Calculated properties

Zn2Te3O8 (C2/c), Sm on Te's site, site 8f at 0.14 0.2 0.05 by r2SCAN with HSE06 band edges (remark: further charges may be stable) -> unpaired electrons outside 4f shells (charge +1) 0.00, unpaired electrons outside 4f shells (charge 0) 1, unpaired electrons outside 4f shells (charge -1) 0.00
TbErAg2Se4 (Cmm2), Tb on Ag's site by r2SCAN with HSE06 band edges (remark: further charges may be stable) -> unpaired electrons outside 4f shells (charge +2) 0.00, unpaired electrons outside 4f shells (charge +1) 1
ZnHoCsTe3 (Cmcm, #63), Mg substitutional on Ho by r2SCAN+rVV10 with HSE06 band edges (remark: further charges may be stable) -> unpaired electrons outside 4f shells (charge 0) 1, unpaired electrons outside 4f shells (charge -1) 0.00
DyRbS2 (R-3m, #166), Tm substitutional on Dy by r2SCAN+rVV10 with HSE06 band edges -> unpaired electrons outside 4f shells (charge +1) 1, unpaired electrons outside 4f shells (charge 0) 0.00
orthorhombic Ba2SiO4 (Pnma), Pm on Ba's site, site 4c at 0.01 0.25 0.19 by r2SCAN with HSE06 band edges (remark: further charges may be stable) -> unpaired electrons outside 4f shells (charge +1) 0.00, unpaired electrons outside 4f shells (charge 0) 1
NaPrTe2 (Fd-3m), Na on Pr's site by r2SCAN+rVV10 with HSE06 band edges (remark: further charges may be stable) -> unpaired electrons outside 4f shells (charge 0) 0.00, unpaired electrons outside 4f shells (charge -1) 1, unpaired electrons outside 4f shells (charge -2) 0.00
Zn2GeSiP4 (I-4, #82), Tb substitutional on Zn, 2c position, (x, y, z) = (0, 0.5, 0.25) by r2SCAN with HSE06 band edges -> unpaired electrons outside 4f shells (charge +1) 0.00, unpaired electrons outside 4f shells (charge 0) 1
Er2MgSe4 (Fd-3m), Mg on Er's site by r2SCAN+rVV10 with HSE06 band edges (remark: further charges may be stable) -> unpaired electrons outside 4f shells (charge 0) 1, unpaired electrons outside 4f shells (charge -1) 0.00